Computed values

In3BP4 (P-4m2) was studied in PET-OMAD-S (machine-learned potential), where its unit cell volume equals 170.6 Å³ and its number of atoms in the cell equals 8.

Within r2SCAN+D3, NaIn(TeO3)2 (Pbca) is found to have a cell volume V of 1186 Å³ and a number of formula units Z of 8.

Ga2PN (Pmc2_1) was studied in HSE06, where its volume of the unit cell (8 atoms) equals 123.4 Å³.

Within r2SCAN+U+rVV10, NaMn2O3(OH) (Pc) is found to have a unit cell volume (16 atoms) of 159.7 Å³ and a volume per atom of 9.980 Å³.